Simulation summary

- Zn2InAsN4 [I-42m]: r2SCAN, harmonic, at constant volume molar heat capacity at constant volume at 298 K (harmonic, r²SCAN) 146.4 J/(mol K)
- CaMgPt [Pnma]: r2SCAN, harmonic, at constant volume molar heat capacity at constant volume at 298 K (harmonic, r²SCAN) 70.8 J/(mol K)